Compound; Symmetry; Theory; Result
CaLaV2O6; Pm; r2SCAN+U; "effective electron mass at 13° to the [101] direction 0.80 m0; effective electron mass at 13° to the [10−1] direction 1.7 m0"
C26H10F8; P-1; r2SCAN+rVV10; "E above hull 293 meV/atom; cohesive energy per atom 5.58 eV/atom; density ρ 1.74 g/cm3"